Compound	Space group	Method	Result
SrCuInS3	P21/m	r2SCAN	average volume per atom 21.8 Å³/atom
Al2Ba7O19Sc6	P6_3/mmc, #194	r2SCAN	effective mass of conduction electrons within the a–b plane 0.80 mₑ; effective mass of electrons along the crystallographic c axis 11 mₑ